DFT results

With DFT (r2SCAN), we obtain for neptunium sulfide (Np3S5) (Pnma, orthorhombic) a m_e* of 8.40 m₀.
Calculations on hafnium iridium carbide (Hf3IrC) (Cmcm, orthorhombic) with DFT (r2SCAN) yield an ε′(633 nm) of -0.26 and an imaginary part of the dielectric constant at a wavelength of 633 nm of 20.
Calculations on Te (P63mc) with r²SCAN+rVV10 yield a m_e* (∥ ab) of 0.085 m₀ and a conduction-band effective mass along c of 0.13 m₀. Experiment gives Te (P3121) an electron mass of 0.186 m_e (single crystal, in the basal plane, at photon energy 73.4 meV, nonparabolic band, cyclotron resonance) and an electron mass of 0.079 m_e (single crystal, along c, 300 K, at photon energy 44.3 meV, nonparabolic band, cyclotron resonance).
With DFT (r2SCAN), we obtain for Pd6AuIn5 (Immm) a Pd 4d orbital occupancy per atom of 9.4, an E_F-referenced center of mass of the occupied Pd 4d partial DOS of -3.19 eV, an Au 5d orbital occupancy per atom of 9.7, an E_F-referenced center of mass of the occupied Au 5d partial DOS of -4.38 eV, an In 5s orbital occupancy per atom of 1.0 and an E_F-referenced center of mass of the occupied In 5s partial DOS of -6.67 eV.
Calculations on a (311) slab of titanium iridium phosphide (TiIrP) (F-43m, cubic) with DFT (r2SCAN) (remark: may be polar) yield a surface energy of 2.2 J/m².
With DFT (r2SCAN), we obtain for La5Mg4Ag4 (I4/m) a λ_dip (reflectance) of 390 nm and a reflectance at the dip minimum of 47 %.
Calculations on intermetallic NaPd2 (Fd-3m, cubic) with HISS yield a lowest ω_opt(Γ) (< 0 if imaginary) of 88.55 cm-1.
With r²SCAN with HSE06 band edges, we obtain for an oxygen vacancy in SrBa3Sb2O9 (P-1, triclinic) (Wyckoff position 2i (0.05, 0.56, 0.23)) (remark: further charges may be stable) a full width at half maximum of the emission band at 300 K for electron capture at charge +1 of 0.73 eV.